Compound, Space group, Functional, Shear modulus [GPa], Young's modulus [GPa], Lateral contraction ratio ν, Density ρ [g cm⁻³], Modulus of hydrostatic compression [GPa], A^U
Sc3Zr3NiTe2, P-62m, DFT (r2SCAN), 47.8, 122, 0.28, 6.16, 89.1, 0.42
C6H10O5, C2, r2SCAN+rVV10, 8.4, 21.3, 0.28, 1.63, 14.5, 4.7